{"formula": "orthorhombic perovskite ScAlO3", "case": "Mg at the Al position", "xc": "r²SCAN with HSE06 band edges", "remark": "further charges may be stable", "zero phonon line (electron capture at charge 0) [eV]": 5.73, "relaxation energy (electron capture at charge 0) [eV]": 1.34, "mean phonon energy (electron capture at charge 0) [meV]": 62, "lower bound on the Huang Rhys factor (electron capture at charge 0)": 21.7, "classical barrier to nonradiative capture (electron capture at charge 0) [eV]": 3.57, "emission peak if radiative (electron capture at charge 0) [eV]": 4.38}